At the r2SCAN+rVV10 with HSE06 band edges level, a SrSiO3(10-1)/HgCdTe2(100) [zincblende (110)] heterostructure shows a VBO (SrSiO3 relative to HgCdTe2) of -3.17 eV and a CBO (SrSiO3 relative to HgCdTe2) of 2.85 eV. According to r2SCAN+rVV10 with HSE06 band edges, a TiO2(100) [P4_2/mnm]/ZnSb2O6(100) heterostructure has a VBO (TiO2 relative to ZnSb2O6) of 0.46 eV and a CBO (TiO2 relative to ZnSb2O6) of 1.02 eV. According to r2SCAN+rVV10 with HSE06 band edges, P63/mmc MoSe2(0001) on Fm-3m PbSe(111) has a VBO (MoSe2 relative to PbSe) of -1.09 eV. According to r2SCAN+rVV10 with HSE06 band edges, I-42d CuGaSe2(110) on Amm2 BaTiO3(010) has a VBO (CuGaSe2 relative to BaTiO3) of 2.97 eV and a CBO (CuGaSe2 relative to BaTiO3) of 0.82 eV.